Computed values

MgSiO₃ (space group Cm) / MACE-MPA-0 (machine-learned potential) / cell volume V: 218.3 Å³ / number of atoms in the cell: 20
Ta₂Pt₃S₄Se₆ (space group P3m1) / rev-vdW-DF2 / unit cell volume (15 atoms): 314.5 Å³
CsSnCl₃ (space group P6₃mc) / DFT (PBE) / conventional cell volume (Z = 2): 406.3 Å³
Gd₂MnNi₂ (space group Immm) / DFT (PBEsol) / unit cell volume: 177.2 Å³ / number of atoms in the cell: 10 / volume per atom: 17.72 Å³